## LuGeSe3 (P21/c)
r2SCAN+D4 results
shear modulus: 33 GPa
Young's modulus: 81 GPa